DFT results

Crystal; Symmetry; System; Method; Remark; Result; measured
TaNb2N3; P-6; -; r²SCAN; -; "shear modulus 185 GPa; E 463 GPa"; -
tetragonal zirconium iron platinum antimonide Zr2FePtSb2; I-42d; -; r²SCAN; -; "1D u_rms(Zr) at 298 K 0.064 Å; 1D u_rms(Fe) at 298 K 0.065 Å; 1D u_rms(Pt) at 298 K 0.064 Å; 1D u_rms(Sb) at 298 K 0.064 Å"; -
rhombohedral gallium aluminum phosphide GaAlP2; R3m; -; r²SCAN; -; highest infrared-active longitudinal optical mode frequency 475 1/cm; -
monoclinic La2Cr2Ge2N; C2/m; -; r2SCAN + spin-orbit coupling; -; μ_orb of Cr (spins ∥ b) -0.028 Bohr magnetons; -
stannite copper zinc germanium sulfide; I-42m; V(Ge), in the growth that favours it most; r2SCAN with HSE06 band edges; -; "formation energy at the VBM for charge state +2 3.30 eV; formation energy at the VBM for charge state +1 3.73 eV; formation energy at the VBM for charge state -2 5.24 eV; formation energy at the VBM for charge state -3 6.79 eV; formation energy at the VBM for charge state -4 8.88 eV"; -
chalcopyrite AgGaSe2; I-42d; -; r²SCAN; -; "thermal expansion contribution to the band gap temperature coefficient at room temperature -0.07 meV/K; implicit (lattice dilation) part of the zero-point bandgap correction -13 meV; implicit (lattice dilation) shift of E_g at room temperature from its static-lattice value -25 meV"; -
trigonal lithium thorium antimonide Li2ThSb2; P-3m1; -; r2SCAN+rVV10; -; "η_Q(Sb) 0.00; absolute value of the nuclear quadrupole coupling constant of antimony 15.3 MHz; maximum antimony nuclear quadrupole resonance (NQR) frequency 4.59 MHz"; -
hexagonal indium zirconium nitride InZr3N2; P63/mmc; (0001)-oriented surface; RPA, on RPBE's structures; -; adsorption energy of CO in the random phase approximation -3.13 eV; -
K4Na4Tl3InAl4F24; P-42m; -; HSE06; -; theoretical VBM–CBM gap 5.07 eV; -
tetragonal iron aluminum boride Fe4Al3B2; P4/mmm; Co(Fe) (14-fold site), 1 in 16; r²SCAN; -; density of states within about 0.4 eV of the Fermi energy 0.341 states/eV per atom; -
KAgHgBr5; C2/c; -; r2SCAN+rVV10; -; "Br 4p PDOS per atom integrated over occupied states 5.5; centre of gravity of the occupied Br 4p states with respect to the Fermi energy -1.96 eV"; -
BiAsTeSe2; R3m; -; r2SCAN+rVV10 and r2SCAN; signs depend on the cell's orientation; "piezoelectric coefficient e15 0.55 C/m²; piezoelectric coefficient e22 -0.07 C/m²; piezoelectric coefficient e31 0.15 C/m²; piezoelectric coefficient e33 0.93 C/m²"; -
Sr2CaYTe4; P2/m; -; r2SCAN+rVV10; -; "C44 39.9 GPa; C55 39.0 GPa; C66 28.7 GPa; C15 -14.8 GPa; C25 15.5 GPa; C35 -0.3 GPa"; -
monoclinic platinum tin oxide Pt2SnO6; C2/m; (001)-oriented surface; r²SCAN; may be polar; surface formation energy 0.45 J m⁻²; -
cubic barium gadolinium tantalate (Ba2GdTaO6); Fm-3m; -; r²SCAN; -; magnetic moment per atom 0.70 μB per atom; -
C4H8Cl2GeO2; C2/c; -; HSE06; -; "clamped-ion dielectric permittivity ε(∞) 2.85; refractive index 1.69; Δn 0.041; normal-incidence reflectance below the band gap 0.066; electronic polarisability 17.0 Å³ per formula unit"; -
monoclinic SnSbBS4; P21; -; r2SCAN + spin-orbit coupling; -; Seebeck coefficient S (undoped, DOS scattering, 900 K) -599 μV/K; -
tetragonal K3Na2I3Br2; I4/mmm; -; r2SCAN+rVV10; -; effective hole mass parallel to the ab plane 2.2 m₀; -
Ba2MgNbO6; Fm-3m; -; r²SCAN; -; "bare plasma frequency ω_pl 1.79 eV; RMS Fermi velocity 1.93 ×10⁵ m/s; product of electrical resistivity ρ and carrier mean free path λ 30.6 ×10⁻¹⁶ Ω m²; spin polarization of the current -100 %"; -
tetragonal intermetallic PtCu2Zn; P4/mmm; -; r²SCAN; -; "interband contribution to ε_2 at 0.5 eV 23; interband contribution to ε_2 at 0.75 eV 23; interband contribution to ε_2 at 1 eV 33; interband contribution to ε_2 at 1.25 eV 29; interband contribution to ε_2 at 1.5 eV 26; interband contribution to ε_2 at 2 eV 18"; -
SrPb2F6; Immm; (001) surface, 12.4 Å film; HSE06; -; theoretical VBM–CBM gap 5.49 eV; -
tetragonal lithium barium nitride LiBaN; P42/mmc; V(N)^{×}, N-rich; r²SCAN; -; energy of formation 1.70 eV; -
tetragonal intermetallic ZrHf4Co; P4/mmm; -; PBEsol; -; average volume per atom 19.4 Å3/atom; -
β-cristobalite silica; I-42d; -; LDA; -; "elastic modulus C33 87.59 GPa; elastic modulus C44 24.77 GPa; Poisson's ratio (Voigt–Reuss–Hill average) 0.137; longitudinal wave velocity of the polycrystalline aggregate 5.014 km/s; polycrystalline transverse sound velocity 3.253 km/s; Debye temperature from elastic constants 451.3 K"; "SiO2 (amorphous): longitudinal speed of sound 5950 m/s (approximate, in silica optical fiber), transverse speed of sound 3764 m/s (293 K, fused silica), Debye temperature 494 K (from elastic constants, Spectrosil fused silica, sound velocities); SiO2 (amorphous, vitreous): Poisson's ratio 0.17 (298 K)"
InGaP2(001) (P-4m2) [zincblende (100)]/FeS2(100) (Pa-3) interface; -; -; r2SCAN+rVV10; -; minimum interfacial distance 2.44 Å; -
orthorhombic potassium gallium telluride KGaTe; Imma; -; r²SCAN; -; average volume per atom 32.8 Å3/atom; -
monoclinic intermetallic CuZn6Al2; C2/m; -; r²SCAN; -; "Bader partial charge averaged over Cu sites -0.89 e; Bader partial charge averaged over Zn sites -0.10 e; Bader partial charge averaged over Al sites 0.75 e"; -
orthorhombic aluminum monoxycarbide (Al2CO); Pna21; -; r²SCAN; -; "conduction-band Fröhlich electron–phonon coupling constant 0.739; electron polaron stabilization energy 68 meV; polaron mass for electrons 0.34 m₀; Frohlich coupling strength for holes 1.63; E_b (hole polaron) 152 meV; hole polaron effective mass 1.9 m₀"; -
orthorhombic Ti3Ru2PtFe3Al3; Imm2; -; HSE06; -; formation energy per atom -0.60 eV/atom; -
Ti2N(210) (P42/mnm)/Co2Al9(101) (P21/c) interface; -; -; r2SCAN+rVV10; -; "interface separation energy 3.76 J m⁻²; minimum interfacial distance 1.98 Å"; -
amorphous Si18Se39S28Te15; -; -; r2SCAN with HSE06's shift; a learned potential made the glass; index of refraction at 1550 nm 2.485; -
tetragonal scandium nitride Sc13N15; P4/mmm; -; r²SCAN; -; formation energy per atom -1.98 eV/atom; -